Computed values

With r²SCAN, we obtain for cubic AgAl5S8 [F-43m, No. 216] a volume of the conventional unit cell (Z = 4) of 1037 Å³.
Calculations on hexagonal GaInS2 [P63mc, No. 186] with r2SCAN+D3(BJ) yield a unit cell volume of 191.2 Å³, a number of formula units Z of 2 and a volume per atom of 23.90 Å³.
Calculations on monoclinic Fe2Ga [P21/m, No. 11] with GGA-PBEsol (remark: doubtful: it relaxed to a cell whose proportions differ from the given one's by over 8%) yield a volume of the conventional unit cell of 70.99 Å³ and a number of atoms in the cell of 6.
Calculations on rhombohedral MoO12Sc6 [R-3, No. 148] with PET-OMAD-S (machine-learned potential) yield a cell volume V (hexagonal axes) of 635.8 Å³ and a number of formula units Z of 3.
Calculations on rhombohedral Al2Ga2PtZn [R3m, No. 160] with SevenNet-l3i5 (machine-learned potential) yield a cell volume V (hexagonal axes) of 325.6 Å³ and a number of formula units Z of 3.
With MACE-MPA-0 (machine-learned potential), we obtain for orthorhombic Al2Ni3 [Fdd2, No. 43] a cell volume (40 atoms) of 472.3 Å³ and a volume per atom of 11.81 Å³.
With r²SCAN, we obtain for hexagonal AuIn [P63/mmc, No. 194] a unit cell volume (Z = 2) of 89.36 Å³ and a volume per atom of 22.34 Å³.
With PET-OMat-S (machine-learned potential), we obtain for tetragonal HfS4Ti [P-4m2, No. 115] a conventional cell volume of 117.3 Å³ and a number of formula units Z of 1.